Simulation summary

BaZnSi (space group P4/nmm) by rev-vdW-DF2 → density 5.08 g cm⁻³, energy relative to the most stable decomposition products 37 meV atom⁻¹, Fermi-level density of states 0.13 per eV per atom
Cs8CuAu8I16Br7 (space group P1) by r²SCAN+rVV10 → density 5.74 g cm⁻³, energy relative to the most stable decomposition products 45 meV atom⁻¹, cohesive energy (E_coh) 2.71 eV per atom
ordered Ba1.75Sr0.25BiAlO6 (space group P-43m) by r2SCAN → density 7.41 g cm⁻³, energy relative to the most stable decomposition products 43 meV atom⁻¹, cohesive energy (E_coh) 5.14 eV per atom
Lu2NiGeF2 (space group P3m1) by HSE06 → density 8.56 g cm⁻³, energy relative to the most stable decomposition products 293 meV atom⁻¹
ErCoSi (space group Pnma) by r2SCAN → density 8.69 g cm⁻³, Fermi-level density of states 0.65 per eV per atom
Li2HgGeS3Se (space group Cc) by HSE06 → density 4.274 g cm⁻³, nearest-neighbor distance averaged over all atoms 2.324 Å, unit-cell parameter a 10.91 Å, lattice constant b 8.103 Å, lattice parameter c 8.122 Å, angle between the a and c axes of the conventional cell 90.59 deg
Bi2IrO7 (space group P-1) by r²SCAN+rVV10 → density 9.48 g cm⁻³, energy relative to the most stable decomposition products 95 meV atom⁻¹, cohesive energy (E_coh) 4.19 eV per atom, Fermi-level density of states 0.06 per eV per atom
nickel-silicon glass (64 at.% Ni and 36 at.% Si) by r2SCAN (remark: a learned potential made the glass; some cells are partly ordered) → density 7.15 g cm⁻³
zincblende beryllium polonide by r2SCAN → density 7.16 g cm⁻³, energy relative to the most stable decomposition products -115 meV atom⁻¹, cohesive energy (E_coh) 3.11 eV per atom [experimental value: density 7.3 g/cm³ (sphalerite)]
ordered CoIn0.5Al0.5O3 (space group P6_3/mcm) by r²SCAN+U → density 5.63 g cm⁻³, energy relative to the most stable decomposition products 182 meV atom⁻¹
barium zincate (space group P3_121) by r2SCAN → density 5.79 g cm⁻³, energy relative to the most stable decomposition products -11 meV atom⁻¹, cohesive energy (E_coh) 4.54 eV per atom
Ag2CdSiTe4 (space group Aem2) by r2SCAN → density 5.648 g cm⁻³, nearest-neighbor distance averaged over all atoms 2.646 Å, unit-cell parameter a 8.911 Å, lattice constant b 8.978 Å, lattice parameter c 12.74 Å
post-perovskite CaPtO3 by r2SCAN → density 8.23 g cm⁻³, energy relative to the most stable decomposition products -16 meV atom⁻¹, cohesive energy (E_coh) 5.05 eV per atom
Mg3Cu3In (space group R-3m) by r2SCAN → density 5.139 g cm⁻³, nearest-neighbor distance averaged over all atoms 2.702 Å, unit-cell parameter a 8.816 Å, lattice parameter c 5.450 Å, mean distance between the copper site and the 8 closest atoms 2.708 Å
Ca3Cu8O11 (space group P2/m) by r²SCAN+U → density 5.07 g cm⁻³, energy relative to the most stable decomposition products 55 meV atom⁻¹
La4Ag3Ga (space group P4/mmm) by r2SCAN → density 7.15 g cm⁻³, energy relative to the most stable decomposition products 18 meV atom⁻¹, cohesive energy (E_coh) 3.75 eV per atom, Fermi-level density of states 0.70 per eV per atom
LaCo2As3 (space group Pbcm) by r²SCAN+rVV10 → density 7.73 g cm⁻³, energy relative to the most stable decomposition products 134 meV atom⁻¹, cohesive energy (E_coh) 4.53 eV per atom, Fermi-level density of states 0.43 per eV per atom
LiPtAsO5 (space group C2/c) by r2SCAN → density 6.72 g cm⁻³, energy relative to the most stable decomposition products 42 meV atom⁻¹, cohesive energy (E_coh) 4.31 eV per atom
α-Ta5Si3 (space group I4/mcm) by r2SCAN → density 13.00 g cm⁻³, energy relative to the most stable decomposition products -61 meV atom⁻¹, cohesive energy (E_coh) 7.39 eV per atom, Fermi-level density of states 0.33 per eV per atom [experimental value: density 13.06 g/cm³ (given as specific gravity)]
amorphous germanium-antimony-tellurium (35 at.% Ge, 32 at.% Sb and 33 at.% Te) by r²SCAN+rVV10 (remark: a learned potential made the glass) → density 5.73 g cm⁻³
TaMo7 (space group P4/mmm) by r2SCAN → density 11.09 g cm⁻³, nearest-neighbor distance averaged over all atoms 2.741 Å, unit-cell parameter a 4.482 Å, lattice parameter c 6.355 Å, mean distance between the tantalum site and the 8 closest atoms 2.758 Å
NiCd (space group P4/mmm) by r2SCAN → density 9.70 g cm⁻³, energy relative to the most stable decomposition products 98 meV atom⁻¹, cohesive energy (E_coh) 2.78 eV per atom, Fermi-level density of states 0.36 per eV per atom
Mg3Mn2N4 (space group Pmmn) by r2SCAN → density 4.22 g cm⁻³, energy relative to the most stable decomposition products 32 meV atom⁻¹, cohesive energy (E_coh) 4.22 eV per atom, Fermi-level density of states 0.06 per eV per atom
amorphous germanium-tellurium-selenium-sulfur (13 at.% Ge, 30 at.% Te, 47 at.% Se and 10 at.% S) by r²SCAN+rVV10 (remark: a learned potential made the glass) → density 4.624 g cm⁻³, modulus of elasticity 17.132 GPa, average atomic coordination 2.330, mean bond length 2.481 Å, formation energy per atom (E_form) -0.023 eV per atom
tetragonal yttrium dicarbide by rev-vdW-DF2 → density 4.55 g cm⁻³, energy relative to the most stable decomposition products 44 meV atom⁻¹, Fermi-level density of states 0.26 per eV per atom [experimental value: density 4.53 g/cm³ (tetragonal, theoretical)]
Cu2AuVSe4 (space group P-3m1) by r2SCAN → density 6.76 g cm⁻³, energy relative to the most stable decomposition products 117 meV atom⁻¹, cohesive energy (E_coh) 3.65 eV per atom, Fermi-level density of states 0.49 per eV per atom
Ba2InRuO6 (space group P-3m1) by r2SCAN → density 6.77 g cm⁻³
Sc4Si (space group I4/m) by r2SCAN → density 3.13 g cm⁻³, energy relative to the most stable decomposition products 180 meV atom⁻¹, cohesive energy (E_coh) 4.41 eV per atom, Fermi-level density of states 1.12 per eV per atom
Mn3AsPo2 (space group I4/mmm) by r²SCAN+rVV10 → density 6.48 g cm⁻³, energy relative to the most stable decomposition products 70 meV atom⁻¹, cohesive energy (E_coh) 3.36 eV per atom
Mo2MnB2 (space group P4/mbm) by r2SCAN → density 8.36 g cm⁻³, energy relative to the most stable decomposition products -64 meV atom⁻¹, cohesive energy (E_coh) 5.86 eV per atom, Fermi-level density of states 0.33 per eV per atom
amorphous Hf16.8Al9.8Si8.4O65 by r²SCAN+rVV10 (remark: a learned potential made the glass) → density 6.203 g cm⁻³, modulus of elasticity 132.162 GPa, mean cation coordination number 5.324, mean bond length 1.949 Å, formation energy per atom (E_form) -3.385 eV per atom
BaIn2I6 (space group R3) by r²SCAN+rVV10 → density 4.50 g cm⁻³, energy relative to the most stable decomposition products 58 meV atom⁻¹, cohesive energy (E_coh) 2.84 eV per atom